DFT results

[DFT (PBEsol)] Pt3Ag2Cu2 (space group P-1, No. 2): volume of the unit cell (7 atoms) = 101.4 Å³
[PET-OMat-S (machine-learned potential)] SrLaGe4 (space group P6/mmm): cell volume V (Z = 1) = 152.2 Å³
[r2SCAN+rVV10] Cs2TaAt6 (space group I4/mmm, No. 139): unit cell volume = 815.9 Å³, number of atoms in the cell = 18
[DFT (PBEsol)] BaLa2CaS5 (space group I4/mcm, No. 140): unit cell volume = 918.8 Å³, number of formula units Z = 4
[DFT (r2SCAN)] YMo5 (space group P2_1/c, No. 14): unit cell volume = 1306 Å³, number of atoms in the cell = 72, volume per atom = 18.14 Å³
[PBE+U] Mn2Re2O7 (space group I4_1/amd, No. 141): conventional cell volume (Z = 4) = 532.4 Å³
[DFT (r2SCAN)] Sn4Ge2Se3Te3 (space group P2/m, No. 10): conventional cell volume (12 atoms) = 334.0 Å³
[DFT (PBEsol)] AuAgCu2In (space group R3m, No. 160): conventional cell volume (hexagonal axes, Z = 3) = 239.8 Å³
[r2SCAN+rVV10] NbMo2Te6 (space group C2/m, No. 12): volume of the conventional unit cell (Z = 2) = 476.2 Å³
[DFT (PBE)] SrMnP2 (space group P4/nmm, No. 129) (remark: not the ground state): conventional cell volume = 166.4 Å³, number of atoms in the cell = 8, volume per atom = 20.80 Å³
[MACE-MPA-0 (machine-learned potential)] BaSrTi2O6 (space group Amm2): cell volume = 257.6 Å³, number of atoms in the cell = 20
[DFT (PBEsol)] Cs4KClI4 (space group Immm): unit-cell volume = 1014 Å³, number of formula units Z = 2
[HSE06+D3] SrTe2O6 (space group R3, No. 146): cell volume V (hexagonal axes, Z = 3) = 407.0 Å³
[r2SCAN+U] ilmenite-type ZnTiO3: unit cell volume (hexagonal axes) = 309.9 Å³, number of atoms in the cell = 30
[DFT (PBEsol)] Ru4CoAl5 (space group P4/mmm, No. 123): volume of the conventional unit cell (Z = 1) = 128.4 Å³
[r2SCAN+U] γ-Na2UF6: unit-cell volume = 249.7 Å³, number of atoms in the cell = 18